First-principles data

| formula | symmetry | system | method | lithium uptake in atoms per formula unit |
|---|---|---|---|---|
| lithium titanium oxide (LiTi2O4) | Imm2, no. 44 | element: Li | the filling of voids (a learned potential's choice of filling) | 1 |